DFT results

GaIn$_{3}$S$_{2}$Te$_{2}$ (space group Cm, No. 8) | r2SCAN+D3(BJ) | average distance from S to its 3 nearest neighbors: 2.502 Å